Calculated properties

When monoclinic K2SbAsS4 (Pc, monoclinic) (temperature: 600, bands: hse06, doping: 21) is calculated with Boltzmann transport at a constant relaxation time (r2SCAN's bands fitted to HSE06's, with spin-orbit coupling), the p-type Seebeck coefficient S (CRTA, p = 10²¹ cm⁻³, T = 600 K) is 130 uV/K, the hole conductivity effective mass at p = 10²¹ cm⁻³ and 600 K is 3.23 m0, the Fermi surface complexity factor at a hole concentration of 10²¹ cm⁻³ and 600 K is 0.7, the p-type power factor maximised over carrier concentration at 600 K for a 10 fs scattering time is 14.8 μW/(cm K²), the doping-optimized p-type power factor along the most favorable axis at 600 K for a 10 fs scattering time is 42.8 μW/(cm K²) and the ratio of the maximum p-type power factor along the best axis to the worst-axis power factor at the same carrier concentration and 600 K is 81.9.